DFT results

Ti$_{3}$GaAl$_{2}$(21$\bar{3}$2) surface (space group P$\bar{3}$m1, No. 164) | r²SCAN | surface energy: 1.65 J/m²
MgTi$_{4}$ (space group Immm, No. 71) | r²SCAN | states at the Fermi level per eV per atom of its element (Ti 3d): 0.84
SeO$_{2}$ (space group P4$_{2}$/mbc, No. 135), vacant O site, Wyckoff site 8h, x = 0.06, y = 0.83, z = 0, growth conditions giving the lowest defect formation energy | r²SCAN+rVV10 with HSE06 band edges (remark: further charges may be stable; The perfect crystal gains by a distortion that a defect or a carrier set off in another calculation, so it is probably unstable at 0 K, and these numbers are for the undistorted form) | formation energy with Fermi level in mid gap: 1.02 eV
Ti$_{5}$Fe$_{4}$Pt (space group P4/mmm, No. 123) | r²SCAN | reflectance (450 nm): 46 % | reflectance (550 nm): 47 % | reflectance (633 nm): 51 % | reflectance (650 nm): 52 %
Ti3AlO (space group Cmcm) | PBEsol+DMFT at 600 K with a fixed double counting, paramagnetic | paramagnet's gap by DMFT: 0.0 eV | mass enhancement by DMFT: 1.23 | electronic heat capacity coefficient γ by DMFT, per formula unit: 9.6 mJ/(mol K²) | instantaneous local moment by DMFT: 1.627 μB | lasting local moment by DMFT: 0.16 μB
Zn$_{0.629}$Cd$_{0.371}$Se (space group F$\bar{4}$3m, No. 216), random solid solution | HSE | calculated band gap with spin-orbit coupling: 1.91 eV | calculated gap bowing: 0.42 eV
ZrTa$_{3}$ (space group Cmmm, No. 65) | r²SCAN | resistivity times mean free path along worst axis: 9.22 ×10⁻¹⁶ Ω m²
SrBi$_{3}$CuS$_{6}$ (space group Pmc2$_{1}$, No. 26) | r²SCAN | rms displacement along one axis at 298 K (Sr): 0.108 Å | rms displacement along one axis at 298 K (Bi): 0.125 Å | rms displacement along one axis at 298 K (Cu): 0.139 Å | rms displacement along one axis at 298 K (S): 0.106 Å